When TiNb2CN2 in I4/mmm is calculated with HSE, the unit cell volume is 125.3 Å³ and the number of formula units Z is 2. We ran vdW-DF3-opt2 on cubic NbSe₂ in Pa3̄ and found that its unit cell volume is 259.0 Å³ and its number of formula units Z is 4. We ran SevenNet-l3i5+D3(BJ) (machine-learned potential) on orthorhombic K₂Li₂GeSe₄ in Fddd and found that its unit cell volume (72 atoms) is 1878 Å³. When rhombohedral ZrVI₆ in R3 is calculated with r2SCAN+rVV10, the unit cell volume (hexagonal axes, Z = 3) is 877.0 Å³. When CuSn4 in Ccce is calculated with PBE+D3(BJ), the unit cell volume (20 atoms) is 480.8 Å³. We ran GGA-PBEsol on hexagonal WCo₃ in P6̄m2 and found that its unit cell volume is 47.71 Å³ and its number of atoms in the cell is 4. When rhombohedral BaNiO₃ in R3̄m is calculated with HSE, the unit cell volume (hexagonal axes, Z = 9) is 569.7 Å³. We ran GGA-PBEsol on Mn3CrCoGe3 in P6322 and found that its unit cell volume is 206.0 Å³ and its number of atoms in the cell is 16.